[HSE06 hybrid DFT] FeMnY2O6 [P21/c, No. 14]: κ-weighted median phonon MFP (HSE06, BTE, 300 K) = 23.5 nm, 4ph share of the total scattering rate of heat-carrying phonons at 300 K (HSE06 phonon BTE) = 9.9 %
[HSE06 hybrid DFT] V3InO8 [P1, No. 1]: κ-weighted median phonon MFP (HSE06, BTE, 300 K) = 21.7 nm, 4ph share of the total scattering rate of heat-carrying phonons at 300 K (HSE06 phonon BTE) = 6.8 %, fraction of bulk lattice thermal conductivity retained at a grain size of 50 nm at 300 K (HSE06) = 66.8 %